First-principles data

Formula & Space group & Functional & Unit cell volume (Z = 2) [Å³] \\
\hline
CrTh$_2$VS$_6$ & P2$_1$/c, no. 14 & r²SCAN & 410.8 \\